{"compound": "Mg3ReH7", "space_group": "P63/mmc", "method": "r2SCAN with independent particles and HSE06's gap", "Abbe number": 20.5, "spread of the onset of absorption between polarisations [eV]": 0.16, "electronic permittivity by independent particles": 4.65, "limiting solar efficiency of a film 500 nm thick [%]": 0.3, "absorption coefficient at 589 nm [per μm]": 0.00}